Simulation summary

When orthorhombic Rh$_{3}$AsP in I2$_{1}$2$_{1}$2$_{1}$ is calculated with DFT (PBEsol), the unit cell volume is 287.2 Å³ and the number of formula units Z is 4.

We ran r2SCAN+rVV10 on tetragonal Sr$_{2}$CaPd$_{3}$Bi$_{4}$ in P$\bar{4}$m2 and found that its unit cell volume (10 atoms) is 271.1 Å³ and its volume per atom is 27.11 Å³.